SrGa2Si2O8 [P21/c], Al on Si's site, site 4e at 0.06 0.08 0.74 by r²SCAN with HSE06 band edges (remark: further charges may be stable) → PL FWHM (300 K, electron capture, initial charge 0) 0.75 eV
CdO5Sr4 [No. 139] by HSE06 → theoretical bandgap 3.11 eV
As2CeCo2 [No. 139] by r²SCAN → density of states at the Fermi level 0.62 per eV per atom
GaPt [No. 194] by r²SCAN → theoretical density 13.09 g cm⁻³, signed distance to the hull of all other phases (positive above) 291 meV/atom, cohesive energy (E_coh) 4.68 eV/atom, electronic density of states at the Fermi level N(EF) 0.34 per eV per atom
Ag8PbMg16CdGa6S32 [P222], (101) surface by r²SCAN (remark: may be polar) → surface formation energy 0.60 J/m²
AuGe4La2Pd3 [No. 115] by r²SCAN → unscreened Drude plasma energy 4.79 eV, lowest bare plasma energy over all polarisations 3.82 eV, lowest-energy plasmon 12.70 eV, plasmonic quality factor −ε1/ε2 at 633 nm 0.09, solar absorptance at zero transmittance 42 %, visible transmittance T_vis at a film thickness of 10 nm 33 %
AsNiTa4 [No. 97] by r²SCAN → theoretical bandgap 0.00 eV
Bi2O6Te [No. 14], point defect V_Bi by r²SCAN with HSE06 band edges → PL FWHM (300 K, electron capture, initial charge -2) 0.72 eV
LiNbO5Si [No. 15] by HSE06 → theoretical lowest direct bandgap 4.56 eV, theoretical Eg (with SOC) 4.56 eV
V5PS3 [Cm] by r²SCAN, from the Fermi surface → mean plasma frequency 1.77 eV
V3Rh5 [Cmmm] by r²SCAN → number of 3d electrons per vanadium atom in filled states 3.8, occupied V 3d band center relative to the Fermi level -2.27 eV, number of 4d electrons per rhodium atom in filled states 8.2, occupied Rh 4d band center relative to the Fermi level -3.25 eV
AsSc2Te [No. 194], -1% biaxial strain parallel to (0001) by PBEsol → lowest zone-center optical phonon frequency (negative if imaginary) 83.17 cm^-1